* PbK2Br4 [C2/m]: HSE06 density 3.851 g/cm³, mean distance to the nearest neighbour 3.129 Å, lattice constant a 15.05 Å, lattice constant b 4.384 Å, lattice constant c 9.284 Å, β of the conventional cell 121.6 °
* Ti4Sc7N12 [P1]: r2SCAN density 4.41 g/cm³, energy above competing phases 32 meV/atom, cohesive energy 6.53 eV/atom, states at Fermi level 0.13 per eV per atom
* Al4Pt5Rh2Y [I4/mmm]: r2SCAN density 12.75 g/cm³, energy above competing phases 6 meV/atom, cohesive energy 5.96 eV/atom, states at Fermi level 0.17 per eV per atom
* SnSc2O [P3121]: r2SCAN density 4.46 g/cm³, energy above competing phases 84 meV/atom, cohesive energy 5.49 eV/atom, states at Fermi level 0.06 per eV per atom